First-principles data

IrO5W [P21/c] / r2SCAN+rVV10 / crystallographic density D_x: 9.09 g cm⁻³ / energy relative to competing phases: 110 meV atom⁻¹ / energy of cohesion: 5.97 eV/atom / density of states at the Fermi level: 0.18 per eV per atom
LaO3Os [Pnma] / r²SCAN / crystallographic density D_x: 9.91 g cm⁻³ / energy relative to competing phases: 270 meV atom⁻¹ / energy of cohesion: 6.30 eV/atom / density of states at the Fermi level: 0.33 per eV per atom
C2Fe4Mn3Si2V3 [F-43m] / r²SCAN / crystallographic density D_x: 6.78 g cm⁻³ / energy relative to competing phases: 105 meV atom⁻¹ / energy of cohesion: 5.06 eV/atom / density of states at the Fermi level: 0.63 per eV per atom
C2ErFe [Amm2] / r²SCAN / crystallographic density D_x: 8.59 g cm⁻³ / energy relative to competing phases: 29 meV atom⁻¹ / density of states at the Fermi level: 0.40 per eV per atom
Ba4Nb3O12Sr [Im-3m] / r²SCAN / crystallographic density D_x: 6.13 g cm⁻³
amorphous Ge39Si8Te31.3Se21.7 / a learned potential / dens.: 4.763 g cm⁻³ / number density: 32.730 atoms/nm³ / mean coordination number (MCN): 2.998
Ag4Sb2O5 [Pnna] / r²SCAN / crystallographic density D_x: 6.95 g cm⁻³ / energy relative to competing phases: 183 meV atom⁻¹ / energy of cohesion: 3.55 eV/atom
C4Nb2Ti3 [C2/m] / r²SCAN / crystallographic density D_x: 5.98 g cm⁻³ / energy relative to competing phases: 4 meV atom⁻¹ / energy of cohesion: 7.24 eV/atom / density of states at the Fermi level: 0.31 per eV per atom
CuHg2BSe4 [I-4] / r²SCAN / crystallographic density D_x: 7.302 g cm⁻³ / average nearest-neighbor distance: 2.277 angstrom / lattice parameter a: 5.780 angstrom / lattice parameter c: 10.77 angstrom / mean shortest distance from Se to any other atom: 2.082 angstrom
Si22Se78 glass / r2SCAN+rVV10 (remark: a learned potential made the glass) / mass density ρ_m: 3.59 g cm⁻³
Ga3P2Rh [I-4m2] / r2SCAN+rVV10 / crystallographic density D_x: 5.65 g cm⁻³ / energy relative to competing phases: 76 meV atom⁻¹ / energy of cohesion: 4.18 eV/atom / density of states at the Fermi level: 0.11 per eV per atom
HfSe4Ta [P21/m] / r2SCAN+rVV10 / crystallographic density D_x: 7.96 g cm⁻³ / energy relative to competing phases: 34 meV atom⁻¹ / energy of cohesion: 5.51 eV/atom / density of states at the Fermi level: 0.33 per eV per atom
MnAl3N4 [Pm] / r²SCAN / crystallographic density D_x: 3.71 g cm⁻³ / energy relative to competing phases: 115 meV atom⁻¹ / energy of cohesion: 5.40 eV/atom / density of states at the Fermi level: 0.14 per eV per atom
Li5Pd5Sr2 [Pmmm] / r²SCAN / crystallographic density D_x: 5.70 g cm⁻³ / energy relative to competing phases: 22 meV atom⁻¹ / energy of cohesion: 3.11 eV/atom / density of states at the Fermi level: 0.26 per eV per atom
Mo2NaO8V [C2/m] / r2SCAN+U / crystallographic density D_x: 3.74 g cm⁻³
Ca3CoGa3Ge2 [P-62m] / r²SCAN / crystallographic density D_x: 4.95 g cm⁻³